First-principles data

Calculations on a-Ga₁₂Sb₃₈Se₅₀ with r²SCAN with HSE06's shift (remark: a learned potential made the glass) yield an index of refraction (n) for 1550 nm light of 3.521.